[GGA-PBEsol] rhombohedral MgB2GeO6 (#148): unit cell volume (hexagonal axes, Z = 3) = 262.0 Å³
[GGA-PBEsol] rhombohedral BiVNa2O6 (#146): unit cell volume (hexagonal axes, 30 atoms) = 385.6 Å³, volume per atom = 12.85 Å³
[r²SCAN] rhombohedral Rh2BaSi (#166): unit cell volume (hexagonal axes) = 256.2 Å³, number of atoms in the cell = 12
[SevenNet-0+D3(BJ) (machine-learned potential)] TiSnGe2O8 (Immm): volume of the conventional unit cell (Z = 2) = 251.6 Å³